Simulation summary

Am3Bi [P63/mmc]
functional: r2SCAN+rVV10
permittivity at 633 nm (ε1): 1.8
permittivity at 633 nm (ε2): 17